DFT results

At the r2SCAN+rVV10 level, CuPH2 (P4222) shows a magnetic moment per formula unit of 0.00 μB.

According to r2SCAN, LiNaRb₂Te₂ (P4̄m2, no. 115) has a magnetic moment per formula unit of 0.00 μB.

According to r2SCAN, Ba4CrPa3O12 (Im-3m) has a magnetic moment per formula unit of 1.0 μB.

According to r2SCAN+rVV10, ZnCu₂SiSe₃S (Cm, no. 8) has a magnetic moment per formula unit of 0.00 μB.